YPtAs-type BaPtAs (space group P63/mmc) by r2SCAN → formation enthalpy -1.1 eV atom⁻¹
Mg2SnSiO6 (space group R3) by MACE-MPA-0 (machine-learned potential) → lowest q = 0 optical phonon frequency ν_opt (minus sign if imaginary) 190.3 cm^-1
RuIrGeV (space group P4mm) by PBEsol → formation enthalpy -0.3 eV atom⁻¹
Na2MgP (space group P4/nmm) by PBEsol → mass density 1.69 g cm⁻³, DOS at EF 0.15 per eV per atom
rock-salt lithium chloride by HSE06@PBE → calculated bandgap energy 7.8 eV; vs expt.: band gap = 9.4 eV (NaCl structure)
ScRh2Al (space group Fm-3m) by r2SCAN → net spin moment 0.0 μB/atom
wolframite-type manganese molybdate by r²SCAN+U+rVV10 → max. atomic moment 4.09 μB, μ_0M_s 0.00 T, ferromagnetic stabilization energy relative to the lowest competing magnetic order -7 meV per magnetic atom
KBa4Bi3O (space group I4/mcm) by Boltzmann equation in r²SCAN+rVV10 → orientation-averaged phonon thermal conductivity at room temperature from r²SCAN Boltzmann transport calculations 1.00 W/(m K), lowest directional κL at room temperature (r2SCAN, phonon BTE) 0.99 W/(m K), κL,max/κL,min at room temperature (r2SCAN, BTE) 1.05